| Compound | Theory | Remark | Result |
|---|---|---|---|
| Hg2GeSe4(001) on a NaCl(100) substrate | r²SCAN+rVV10 with HSE06 band edges | - | band offset VBM(Hg2GeSe4) − VBM(NaCl) 2.30 eV; band offset CBM(Hg2GeSe4) − CBM(NaCl) -3.26 eV |
| monoclinic ZrO2(11-1) on an Ag3PS4(100) substrate | r²SCAN+rVV10 with HSE06 band edges | - | band offset VBM(ZrO2) − VBM(Ag3PS4) -1.26 eV; band offset CBM(ZrO2) − CBM(Ag3PS4) 1.64 eV |
| CdZnTe2(100) [zincblende (110)] on a Zn2V2O7(021) substrate | r²SCAN+rVV10 with HSE06 band edges | - | band offset VBM(CdZnTe2) − VBM(Zn2V2O7) 2.81 eV; band offset CBM(CdZnTe2) − CBM(Zn2V2O7) 0.89 eV |
| SrTe(100) on a ThCu2P2(0001) substrate | r²SCAN+rVV10 with HSE06 band edges | - | band offset VBM(SrTe) − VBM(ThCu2P2) -0.57 eV; band offset CBM(SrTe) − CBM(ThCu2P2) 1.28 eV |
| AlF3(10-11) on a MoSe2(0001) substrate | r²SCAN+rVV10 with HSE06 band edges | - | band offset VBM(AlF3) − VBM(MoSe2) -8.43 eV; band offset CBM(AlF3) − CBM(MoSe2) 0.910 eV |
| Fm-3m PbSe(100) on P63/mmc MoTe2(0001) | r²SCAN+rVV10 with HSE06 band edges | - | band offset VBM(PbSe) − VBM(MoTe2) 0.61 eV |
| SrTiN2(001) on an Al5C3N(0001) substrate | r²SCAN+rVV10 with HSE06 band edges | - | band offset VBM(SrTiN2) − VBM(Al5C3N) -0.589 eV; band offset CBM(SrTiN2) − CBM(Al5C3N) -0.973 eV |
| I41/a BaWO4(001) on P-4m2 AlInAs2(001) [zincblende (100)] | r²SCAN+rVV10 with HSE06 band edges | - | band offset VBM(BaWO4) − VBM(AlInAs2) -4.12 eV; band offset CBM(BaWO4) − CBM(AlInAs2) 0.700 eV |
| SnO(001) on a Ga2AsP(100) [zincblende (110)] substrate | r²SCAN+rVV10 with HSE06 band edges | - | band offset VBM(SnO) − VBM(Ga2AsP) 0.17 eV; band offset CBM(SnO) − CBM(Ga2AsP) -1.35 eV |
| ZnSe(110) on a Na2O(110) substrate | r²SCAN+rVV10 with HSE06 band edges | - | band offset VBM(ZnSe) − VBM(Na2O) 1.91 eV; band offset CBM(ZnSe) − CBM(Na2O) 0.66 eV |
| Cs2ZrCl6(100) on an orthorhombic BiVO4(010) substrate | r²SCAN+rVV10 with HSE06 band edges | - | band offset VBM(Cs2ZrCl6) − VBM(BiVO4) 0.839 eV; band offset CBM(Cs2ZrCl6) − CBM(BiVO4) 2.21 eV |
| rhombohedral Ga2O3(0001) on a CaMg2As2(0001) substrate | r²SCAN+rVV10 with HSE06 band edges | - | band offset VBM(Ga2O3) − VBM(CaMg2As2) -3.78 eV; band offset CBM(Ga2O3) − CBM(CaMg2As2) -0.98 eV |
| BaSe(100) on a BaMg2Bi2(10-11) substrate | r²SCAN+rVV10 with HSE06 band edges | - | band offset VBM(BaSe) − VBM(BaMg2Bi2) -2.30 eV; band offset CBM(BaSe) − CBM(BaMg2Bi2) -0.201 eV |
| P312 SrGeTeO6(0001) on P63/mmc BN(0001) | r²SCAN+rVV10 with HSE06 band edges | - | band offset VBM(SrGeTeO6) − VBM(BN) 1.08 eV; band offset CBM(SrGeTeO6) − CBM(BN) 0.806 eV |
| R-3m MgAl2Se4(0001) on P42/mnm SnO2(100) | r²SCAN+rVV10 with HSE06 band edges | - | band offset VBM(MgAl2Se4) − VBM(SnO2) 2.81 eV; band offset CBM(MgAl2Se4) − CBM(SnO2) 1.92 eV |
| Fm-3m CsH(100) on P4/nmm AcOBr(001) | r²SCAN+rVV10 with HSE06 band edges | - | band offset VBM(CsH) − VBM(AcOBr) 3.62 eV; band offset CBM(CsH) − CBM(AcOBr) 1.66 eV |
| TaBO4(100) on a hexagonal MoTe2(0001) substrate | r²SCAN+rVV10 with HSE06 band edges | - | band offset VBM(TaBO4) − VBM(MoTe2) -3.93 eV; band offset CBM(TaBO4) − CBM(MoTe2) 0.150 eV |
| LaP(100) on an AgInTe2(001) substrate | r²SCAN+rVV10 with HSE06 band edges | - | band offset VBM(LaP) − VBM(AgInTe2) 0.03 eV; band offset CBM(LaP) − CBM(AgInTe2) -0.69 eV |
| Fm-3m PrN(100) on P42/mnm TiO2(100) | r²SCAN+rVV10 with HSE06 band edges | 4f levels left out | band offset VBM(PrN) − VBM(TiO2) 2.73 eV; band offset CBM(PrN) − CBM(TiO2) -0.225 eV |
| I-43d Bi4Si3O12(100) on P63mc BeO(11-20) | r²SCAN+rVV10 with HSE06 band edges | - | band offset VBM(Bi4Si3O12) − VBM(BeO) 0.379 eV; band offset CBM(Bi4Si3O12) − CBM(BeO) -4.38 eV |
| AgInS2(101) on a ZnGeAs2(101) substrate, fit 2 | r²SCAN+rVV10 with dielectric-dependent hybrid r²SCAN band edges | this method missed its lab check | band offset VBM(AgInS2) − VBM(ZnGeAs2) -0.65 eV |
| La2O2Se(01-11) on a PbBrF(001) substrate | r²SCAN+rVV10 with HSE06 band edges | - | band offset VBM(La2O2Se) − VBM(PbBrF) 1.30 eV |
| AlP(110) on a CuCl(110) substrate | r²SCAN+rVV10 with dielectric-dependent hybrid r²SCAN band edges | this method missed its lab check | band offset VBM(AlP) − VBM(CuCl) 0.47 eV; band offset CBM(AlP) − CBM(CuCl) -0.02 eV |
| GdGaO3(100) on a Ho2O3(110) substrate | r²SCAN+rVV10 with HSE06 band edges | 4f levels left out | band offset VBM(GdGaO3) − VBM(Ho2O3) -0.77 eV; band offset CBM(GdGaO3) − CBM(Ho2O3) -0.48 eV |
| In6S7(100) on a Ge(110) substrate | r²SCAN+rVV10 with HSE06 band edges | - | band offset VBM(In6S7) − VBM(Ge) -0.158 eV; band offset CBM(In6S7) − CBM(Ge) -0.124 eV |
| P4/nmm BaHCl(101) on I41/amd BaCu2O2(112) | r²SCAN+rVV10 with HSE06 band edges | - | band offset VBM(BaHCl) − VBM(BaCu2O2) -1.29 eV; band offset CBM(BaHCl) − CBM(BaCu2O2) 0.558 eV |
| P-4m2 InGaSb2(112) [zincblende (110)] on I-42d AgInTe2(110), fit 2 | HSE06 hybrid DFT | not checked against measurements | band offset VBM(InGaSb2) − VBM(AgInTe2) 0.52 eV; band offset CBM(InGaSb2) − CBM(AgInTe2) -0.17 eV |
| Zn2PN3(100) on an AlGaN2(100) [wurtzite (11-20)] substrate | r²SCAN+rVV10 with HSE06 band edges | - | band offset VBM(Zn2PN3) − VBM(AlGaN2) -0.12 eV; band offset CBM(Zn2PN3) − CBM(AlGaN2) -0.30 eV |
| KSnAs(10-10) on a GaSb(110) substrate | r²SCAN+rVV10 with HSE06 band edges | - | band offset VBM(KSnAs) − VBM(GaSb) -0.153 eV; band offset CBM(KSnAs) − CBM(GaSb) 0.0933 eV |
| Fm-3m Mg2Sn(111) on P4/nmm SrHCl(001) | r²SCAN+rVV10 with HSE06 band edges | - | band offset VBM(Mg2Sn) − VBM(SrHCl) 4.13 eV; band offset CBM(Mg2Sn) − CBM(SrHCl) -0.87 eV |
| HfSiO4(100) on a cubic GeTe(110) substrate | r²SCAN+rVV10 with HSE06 band edges | - | band offset VBM(HfSiO4) − VBM(GeTe) -4.72 eV; band offset CBM(HfSiO4) − CBM(GeTe) 2.29 eV |
| hexagonal MoTe2(0001) on a SrZn2P2(0001) substrate | r²SCAN+rVV10 with HSE06 band edges | - | band offset VBM(MoTe2) − VBM(SrZn2P2) -0.45 eV; band offset CBM(MoTe2) − CBM(SrZn2P2) -0.69 eV |